| formula | symmetry | system | theory | computed bandgap [eV] |
|---|---|---|---|---|
| tetragonal WMgCa$_2$O$_6$ | I4/m, #87 | - | HSE06 | 4.7 |
| orthorhombic Mn$_2$Sr$_2$O$_5$ | Pbam, #55 | - | HSE06 | 3.1 |
| Mn2HfSe4 | C2/m | - | r2SCAN+rVV10 | 0.6 |
| tetragonal Cu$_2$BiNaO$_4$ | P4/nmm, #129 | - | r2SCAN+U | 1.3 |
| tetragonal Y$_4$As$_3$S | I4/mmm, #139 | - | r2SCAN | 0.0 |
| orthorhombic Cr$_2$SeS$_2$ | Immm, #71 | - | HSE06 | 1.3 |
| orthorhombic ZrSbSe | Immm, #71 | - | HSE06 | 0.0 |
| cubic NiCo$_4$Zr | F$\bar{4}$3m, #216 | - | HSE06 | 0.0 |
| NiSn | P213 | - | HSE12s | 0.0 |
| tetragonal AuYCa$_2$ | P4mm, #99 | - | r2SCAN | 0.0 |
| orthorhombic ordered YSc$_{0.5}$In$_{0.5}$N$_2$ | Pmmm, #47 | at 2.5 GPa | PBEsol | 0.6 |
| monoclinic SnAu$_4$Ag | C2/m, #12 | - | r2SCAN | 0.0 |